C8H4O4Sn (C2) by r2SCAN+rVV10 and r2SCAN => maximum energy harvesting figure of merit 0.87 GPa